Formula & Symmetry & Functional & Unit cell volume [Å³] & Number of formula units Z \\
\hline
monoclinic Hf2Co3Ni4 & C2/m & r²SCAN & 225.6 & 2 \\